Computed values

Task: estimate the r²SCAN+rVV10 result for Tl2ThTe3 in C2/m.
Answer: lattice contribution to the thermal conductivity along a at 300 K (Boltzmann transport, r2SCAN functional) 0.86 W/(m K), phonon thermal conductivity along b at 300 K from r²SCAN Boltzmann transport calculations 0.73 W/(m K), κ_L,c(300 K) from DFT (r2SCAN) + phonon BTE 0.70 W/(m K), phonon MFP at 50% of cumulative κ_L at 300 K from the Boltzmann transport equation with r2SCAN 21.1 nm, r2SCAN-BTE orientationally averaged lattice thermal conductivity at 300 K in the isotopically pure limit 0.75 W/(m K) and four-phonon scattering fraction for heat-carrying modes at 300 K from the Boltzmann transport equation with r2SCAN 16.1 %

Q: What does r2SCAN give for wurtz-stannite Cu2CdSiSe4?
A: The lattice contribution to the thermal conductivity along a at 300 K (Boltzmann transport, r2SCAN functional) is 3.11 W/(m K), the phonon thermal conductivity along b at 300 K from r²SCAN Boltzmann transport calculations is 2.21 W/(m K), the κ_L,c(300 K) from DFT (r2SCAN) + phonon BTE is 3.25 W/(m K), the phonon MFP at 50% of cumulative κ_L at 300 K from the Boltzmann transport equation with r2SCAN is 140.5 nm, the r2SCAN-BTE orientationally averaged lattice thermal conductivity at 300 K in the isotopically pure limit is 2.88 W/(m K) and the four-phonon scattering fraction for heat-carrying modes at 300 K from the Boltzmann transport equation with r2SCAN is 14.3 %.

Task: estimate the r2SCAN result for monoclinic SrLa2C6 in P2_1.
Answer: lattice contribution to the thermal conductivity along a at 300 K (Boltzmann transport, r2SCAN functional) 3.32 W/(m K), phonon thermal conductivity along b at 300 K from r²SCAN Boltzmann transport calculations 2.77 W/(m K), κ_L,c(300 K) from DFT (r2SCAN) + phonon BTE 3.00 W/(m K), phonon MFP at 50% of cumulative κ_L at 300 K from the Boltzmann transport equation with r2SCAN 30.8 nm, r2SCAN-BTE orientationally averaged lattice thermal conductivity at 300 K in the isotopically pure limit 3.02 W/(m K) and four-phonon scattering fraction for heat-carrying modes at 300 K from the Boltzmann transport equation with r2SCAN 9.2 %

Task: estimate the r²SCAN+rVV10 result for rhombohedral MgZnTeSe in R3m.
Answer: lattice contribution to the thermal conductivity along a at 300 K (Boltzmann transport, r2SCAN functional) 14.97 W/(m K), phonon thermal conductivity along b at 300 K from r²SCAN Boltzmann transport calculations 14.97 W/(m K), κ_L,c(300 K) from DFT (r2SCAN) + phonon BTE 11.02 W/(m K), phonon MFP at 50% of cumulative κ_L at 300 K from the Boltzmann transport equation with r2SCAN 116.6 nm, r2SCAN-BTE orientationally averaged lattice thermal conductivity at 300 K in the isotopically pure limit 14.30 W/(m K) and four-phonon scattering fraction for heat-carrying modes at 300 K from the Boltzmann transport equation with r2SCAN 15.6 %

Q: What does r²SCAN+rVV10 give for trigonal Mo2TeSe3 in P3m1?
A: The lattice contribution to the thermal conductivity along a at 300 K (Boltzmann transport, r2SCAN functional) is 38.55 W/(m K), the phonon thermal conductivity along b at 300 K from r²SCAN Boltzmann transport calculations is 38.55 W/(m K), the κ_L,c(300 K) from DFT (r2SCAN) + phonon BTE is 1.74 W/(m K), the phonon MFP at 50% of cumulative κ_L at 300 K from the Boltzmann transport equation with r2SCAN is 110.2 nm, the r2SCAN-BTE orientationally averaged lattice thermal conductivity at 300 K in the isotopically pure limit is 28.38 W/(m K) and the four-phonon scattering fraction for heat-carrying modes at 300 K from the Boltzmann transport equation with r2SCAN is 2.3 %.

Task: estimate the r2SCAN result for monoclinic Sc2SiO5 in P2_1/c.
Answer: lattice contribution to the thermal conductivity along a at 300 K (Boltzmann transport, r2SCAN functional) 4.71 W/(m K), phonon thermal conductivity along b at 300 K from r²SCAN Boltzmann transport calculations 7.28 W/(m K), κ_L,c(300 K) from DFT (r2SCAN) + phonon BTE 4.42 W/(m K), phonon MFP at 50% of cumulative κ_L at 300 K from the Boltzmann transport equation with r2SCAN 42.9 nm, r2SCAN-BTE orientationally averaged lattice thermal conductivity at 300 K in the isotopically pure limit 5.52 W/(m K) and four-phonon scattering fraction for heat-carrying modes at 300 K from the Boltzmann transport equation with r2SCAN 9.2 %
In experiments on Sc2SiO5 (monoclinic C2/c), the thermal conductivity is 7.5 W/(m K) (single crystal, 303 K, undoped).

Q: What does r2SCAN give for scheelite-type YAsO4 in I41/a?
A: The lattice contribution to the thermal conductivity along a at 300 K (Boltzmann transport, r2SCAN functional) is 13.05 W/(m K), the phonon thermal conductivity along b at 300 K from r²SCAN Boltzmann transport calculations is 13.05 W/(m K), the κ_L,c(300 K) from DFT (r2SCAN) + phonon BTE is 8.85 W/(m K), the phonon MFP at 50% of cumulative κ_L at 300 K from the Boltzmann transport equation with r2SCAN is 29.3 nm, the r2SCAN-BTE orientationally averaged lattice thermal conductivity at 300 K in the isotopically pure limit is 11.66 W/(m K) and the four-phonon scattering fraction for heat-carrying modes at 300 K from the Boltzmann transport equation with r2SCAN is 2.7 %.

Task: estimate the r2SCAN result for trigonal GaTiO3 in P-3.
Answer: lattice contribution to the thermal conductivity along a at 300 K (Boltzmann transport, r2SCAN functional) 15.09 W/(m K), phonon thermal conductivity along b at 300 K from r²SCAN Boltzmann transport calculations 15.09 W/(m K), κ_L,c(300 K) from DFT (r2SCAN) + phonon BTE 11.34 W/(m K), phonon MFP at 50% of cumulative κ_L at 300 K from the Boltzmann transport equation with r2SCAN 184.2 nm, r2SCAN-BTE orientationally averaged lattice thermal conductivity at 300 K in the isotopically pure limit 13.90 W/(m K) and four-phonon scattering fraction for heat-carrying modes at 300 K from the Boltzmann transport equation with r2SCAN 9.2 %